Simulation summary

BPd$_{2}$ (P6$_{3}$/mmc) was studied in MACE-MPA-0 (machine-learned potential), where its enthalpy of formation equals -0.13 eV atom⁻¹.
NP$_{2}$V$_{5}$ (Pbam) was studied in LDA, where its G-modulus equals 136 GPa and its E equals 347 GPa.
Cl$_{6}$RaRu (C2/c) was studied in r²SCAN+rVV10, where its average Bader volume of Ra equals 28.9 Å³, its average Bader volume of Ru equals 12.5 Å³ and its average Bader volume of Cl equals 29.7 Å³.
Within r2SCAN, HfTa2AlC2 (P63/mmc) is found to have a stiffness matrix element C$_{11}$ of 422 GPa, a stiffness matrix element C$_{12}$ of 106 GPa, a stiffness matrix element C$_{13}$ of 130 GPa, a stiffness matrix element C$_{33}$ of 367 GPa and a stiffness matrix element C$_{44}$ of 170 GPa.
Within r²SCAN with HSE06 band edges, the F$_{S}$ defect in AgBi$_{2}$InS$_{5}$ (Cmc2$_{1}$) (site 4a at 0 0.43 0.93) is found to have a no-phonon line energy for hole trapping by the defect in charge state 0 of 1.33 eV, a relaxation energy for hole capture in charge state 0 of 0.65 eV, an avg. phonon energy (h⁺ capture at q = 0) of 14 meV, a lower limit on the Huang–Rhys factor for hole capture by a center of charge 0 of 45.4, a classical hole capture barrier from the configuration coordinate diagram (initial charge 0) of 0.18 eV and a peak emission energy E$_{em}$ for hole capture at charge 0 (if radiative) of 0.68 eV.
MgN$_{2}$Ta (I4$_{1}$/amd) was studied in r2SCAN, where its electronic DOS in a window of about ±0.2 eV centered on the Fermi energy equals 0.203 states/eV per atom.
Within r2SCAN, InPdZr$_{2}$ (P4/mmm) is found to have an average Bader volume of Zr of 16.5 Å³, an average Bader volume of Pd of 22.1 Å³ and an average Bader volume of In of 25.2 Å³.
Ir$_{2}$Y$_{2}$Zn (C2/c) was studied in r2SCAN, where its average Bader volume of Y equals 15.4 Å³, its average Bader volume of Ir equals 26.7 Å³ and its average Bader volume of Zn equals 16.7 Å³.
Within HSE06, a nearest-neighbor Ge$_{Al}$–Zr$_{Al}$ pair in alpha-Al$_{2}$O$_{3}$ is found to have an E$_{bind}$ (Ge$_{Al}^{•}$ + Zr$_{Al}^{•}$ → (Ge$_{Al}$-Zr$_{Al}$)$^{••}$, positive if bound) of -0.36 eV, an E$_{bind}$ (Ge$_{Al}$′ + Zr$_{Al}^{•}$ → (Ge$_{Al}$-Zr$_{Al}$)$^{×}$, positive if bound) of 1.50 eV, an E$_{bind}$ (Ge$_{Al}$′ + Zr$_{Al}^{×}$ → (Ge$_{Al}$-Zr$_{Al}$)′, positive if bound) of 0.93 eV and an E$_{bind}$ (Ge$_{Al}$′ + Zr$_{Al}$′ → (Ge$_{Al}$-Zr$_{Al}$)′′, positive if bound) of 1.38 eV.
Within r²SCAN+U+rVV10, Cd$_{2}$Cl$_{8}$CsV (P$\bar{1}$) is found to have a distance to the convex hull of 73 meV atom⁻¹ and a ρ$_{calc}$ of 3.52 g/cm3.
Within r2SCAN, HfZr2NiAu2Al3 (Amm2) is found to have a mean Bader effective charge Q$_{B}$ of Hf of 1.68 e, a mean Bader effective charge Q$_{B}$ of Zr of 1.63 e, a mean Bader effective charge Q$_{B}$ of Ni of -2.93 e, a mean Bader effective charge Q$_{B}$ of Au of -2.88 e and a mean Bader effective charge Q$_{B}$ of Al of 1.25 e.
Within r2SCAN, F$_{3}$Ge (R$\bar{3}$) is found to have a stiffness matrix element C$_{15}$ of -10.7 GPa.